At the r2SCAN level, Mn6GeSi (P4/mmm) shows a cell volume V of 106.0 Å³ and a number of formula units Z of 1.
According to r2SCAN, Pd1 Pt4 V1 (C2/m) has a cell volume V of 177.3 Å³, a number of atoms in the cell of 12 and a volume per atom of 14.77 Å³.
At the GFN1-xTB (tight binding) level, germanium (I4/mmm) shows a cell volume V (8 atoms) of 204.0 Å³.
According to MACE-MPA-0 (machine-learned potential), Al1 Co4 Ru3 (Cm) has a cell volume V (16 atoms) of 197.9 Å³ and a volume per atom of 12.37 Å³.
At the r2SCAN level, Rh3 Sb1 (Pm-3m) shows a cell volume V (Z = 1) of 60.63 Å³.
According to r²SCAN+U, MnF2 (Pca21) has a cell volume V of 141.8 Å³ and a number of formula units Z of 4.
According to r2SCAN, As7 La2 Pd12 (P-3) has a cell volume V (Z = 1) of 365.4 Å³.
According to rev-vdW-DF2, Y3RuZn2 (P4/mmm) has a cell volume V of 129.0 Å³ and a number of atoms in the cell of 6.
At the r2SCAN level, Cs1 Li1 S1 (P4/nmm) shows a cell volume V of 156.8 Å³ and a number of atoms in the cell of 6.
At the r2SCAN level, Ga1 Nb1 Ru1 (P-62m) shows a cell volume V (9 atoms) of 139.0 Å³ and a volume per atom of 15.45 Å³.
According to MACE-MPA-0 (machine-learned potential), Cs1 H4 K1 O5 S1 (Cm) has a cell volume V of 384.9 Å³, a number of atoms in the cell of 24 and a volume per atom of 16.04 Å³.
At the r2SCAN level, N1 Sc4 Te3 (Cmmm) shows a cell volume V (Z = 2) of 349.1 Å³.
At the MACE-MPA-0 (machine-learned potential) level, aluminum tantalate (P21/c) shows a cell volume V of 250.8 Å³ and a number of formula units Z of 4.
At the PET-OMat-S (machine-learned potential) level, Co1 Ni1 Ru2 (R-3m) shows a cell volume V (hexagonal axes) of 149.2 Å³ and a number of atoms in the cell of 12.
At the rigid-ion Morse (force field) level, monoclinic germanium dioxide shows a cell volume V (Z = 6) of 168.7 Å³.
At the r²SCAN+D4 level, In2 Li2 S6 Si1 (Cc) shows a cell volume V of 963.2 Å³ and a number of formula units Z of 4.